Computed values

When N_O in xenotime-type ScAsO4 (optimal growth conditions for forming the defect) is calculated with r2SCAN with HSE06 band edges (remark: further charges may be stable), the defect formation energy at the valence band maximum (q = +1) is 2.07 eV, the defect formation energy at the valence band maximum (q = 0) is 3.78 eV and the defect formation energy at the valence band maximum (q = -1) is 6.46 eV.
We ran r2SCAN+rVV10 with HSE06 band edges on Zn_In in MgInAlTe4 (I-4, tetragonal) (optimal growth conditions for forming the defect) (remark: further charges may be stable) and found that its defect formation energy at the valence band maximum (q = 0) is 0.90 eV and its defect formation energy at the valence band maximum (q = -1) is 1.47 eV.
When Sr_i in alpha-SrCN2 (optimal growth conditions for forming the defect) is calculated with r2SCAN with HSE06 band edges (remark: further charges may be stable), the defect formation energy at the valence band maximum (q = +2) is -3.66 eV, the defect formation energy at the valence band maximum (q = +1) is -0.56 eV and the defect formation energy at the valence band maximum (q = 0) is 2.81 eV.
When V_O in MgO (optimal growth conditions for forming the defect) is calculated with r2SCAN with HSE06 band edges (remark: further charges may be stable), the defect formation energy at the valence band maximum (q = +2) is -5.07 eV, the defect formation energy at the valence band maximum (q = +1) is -2.49 eV and the defect formation energy at the valence band maximum (q = 0) is 1.43 eV.